According to DFT-r2SCAN, rhombohedral Li₄Se₈Tm₃Y [R-3m] has an energy above hull of 1 meV/atom and a density of 5.76 g/cm³.